Computed values

At the r²SCAN level, MoCr₂Rh₅ (I4/mmm, No. 139) shows a net magnetic moment of 0.00 μB/formula unit.

At the r²SCAN level, LiZn₂AlS₄ (Pc, No. 7) shows a net magnetic moment of 0.00 μB/formula unit.

At the r²SCAN level, Ni₃Rh₂ (R-3m, No. 166) shows a net magnetic moment of 3.87 μB/formula unit.

According to r²SCAN, Ta2WSi (P42/nbc) has a net magnetic moment of 0.00 μB/formula unit.

At the r²SCAN level, Cr₂GeO₅ (Cmc2₁, No. 36) (remark: another spin order may be lower) shows a net magnetic moment of 6.0 μB/formula unit.

At the r²SCAN level, Y₁₅Bi₁₆NiO₄₈ (P1, No. 1) shows a net magnetic moment of 1.00 μB/formula unit.

At the GGA-PBEsol level, Fe₂CoNi₃O₈ (R-3m, No. 166) (remark: doubtful; another spin order may be lower) shows a net magnetic moment of 5.00 μB/formula unit.

According to r²SCAN, PbInBr₃ (Cmcm, No. 63) has a net magnetic moment of 0.00 μB/formula unit.